Computed values

The (100) face of cubic MnPd2As (Fm-3m) (terminated by 2 Pd, with MnAs beneath) was studied in r²SCAN, where its work function equals 4.72 eV.